DFT results

r²SCAN gives Y3FeB7 (No. 63) a volume of the conventional unit cell of 499.4 Å³, a number of formula units Z of 4 and a volume per atom of 11.35 Å³.
r2SCAN+rVV10 gives Pd4Au6Po4Te7 (No. 12) a volume of the conventional unit cell of 1013 Å³, a number of formula units Z of 2 and a volume per atom of 24.11 Å³.
BLYP predicts that TiCr2Ge6 (No. 21) has a volume of the conventional unit cell of 292.6 Å³, a number of atoms in the cell of 18 and a volume per atom of 16.25 Å³.
r²SCAN predicts that Fe3Pb (No. 225) has a volume of the conventional unit cell (16 atoms) of 235.1 Å³ and a volume per atom of 14.69 Å³.
r²SCAN predicts that calcium iridate (No. 182) has a volume of the conventional unit cell (Z = 2) of 135.2 Å³.
AM05 gives CuPt-ordered InGaP2 (R3m) a volume of the conventional unit cell (hexagonal axes, 12 atoms) of 278.9 Å³ and a volume per atom of 23.24 Å³.
r2SCAN+rVV10 gives In4Bi3Sb (No. 99) a volume of the conventional unit cell (8 atoms) of 241.0 Å³ and a volume per atom of 30.13 Å³.
AM05 gives Au2Ga2SSe3 (C2) a volume of the conventional unit cell (16 atoms) of 378.1 Å³ and a volume per atom of 23.63 Å³.
PBEsol gives MgY2Rh3 (No. 164) a volume of the conventional unit cell of 213.8 Å³ and a number of atoms in the cell of 12.
r2SCAN+rVV10 gives Cs2Tl2PtSn2Te9 (No. 69) a volume of the conventional unit cell of 2255 Å³ and a number of formula units Z of 4.
SevenNet-0 (machine-learned potential) predicts that FeIrPdGa (No. 216) has a volume of the conventional unit cell (Z = 4) of 226.6 Å³.
PBE gives SnGe3Se4 (No. 65) a volume of the conventional unit cell of 381.6 Å³ and a number of formula units Z of 2.
PET-MAD-S 1.6 (machine-learned potential) predicts that magnesium thioaluminate (No. 227) has a volume of the conventional unit cell of 1059 Å³ and a number of formula units Z of 8.
r²SCAN predicts that FeGa4 (No. 229) has a volume of the conventional unit cell (10 atoms) of 170.3 Å³ and a volume per atom of 17.03 Å³.
r2SCAN+rVV10 predicts that MoTe6O6F30 (P-1) has a volume of the conventional unit cell (Z = 1) of 571.0 Å³.
r²SCAN gives La3WO6(BO3) (P63) a volume of the conventional unit cell of 380.0 Å³ and a number of formula units Z of 2.
PBEsol predicts that K2ZrH6 (No. 189) has a volume of the conventional unit cell of 112.9 Å³ and a number of atoms in the cell of 9.
MEAM (force field) gives Mn3Co5Ni2 (P4/mmm) (remark: not the ground state) a volume of the conventional unit cell (Z = 1) of 113.7 Å³.
PBEsol predicts that NaAsSe2 (R-3m) has a volume of the conventional unit cell (hexagonal axes, Z = 3) of 271.8 Å³.
mBEEF predicts that Zn2SiTe4 (I-42m) has a volume of the conventional unit cell of 441.4 Å³ and a number of atoms in the cell of 14.
PBE predicts that ordered Zr0.25Ti0.75O2 (No. 6) has a volume of the conventional unit cell (12 atoms) of 215.1 Å³.
PBEsol predicts that CoFe (No. 65) has a volume of the conventional unit cell of 43.74 Å³ and a number of atoms in the cell of 4.
r²SCAN predicts that Ag2CdGeSe2Te2 (No. 42) has a volume of the conventional unit cell of 936.9 Å³, a number of formula units Z of 4 and a volume per atom of 29.28 Å³.
r²SCAN gives NaAuCl2 (No. 123) a volume of the conventional unit cell of 85.75 Å³, a number of formula units Z of 1 and a volume per atom of 21.44 Å³.